strontium aluminum tin oxide SrAl₂SnO₆ in I-42m / rigid-ion Morse (force field) / cell volume V 208.7 Å³ / number of atoms in the cell 20 / volume per atom 10.44 Å³
cadmium tin sulfide CdSnS₂ in R-3m / HISS / cell volume V (hexagonal axes) 533.1 Å³ / number of atoms in the cell 24
In4AsN3 in Cm / DFT (PBEsol) / cell volume V (16 atoms) 291.1 Å³
Ga₂AlAsS₃ in Cm / DFT (PBEsol) / cell volume V (Z = 2) 310.5 Å³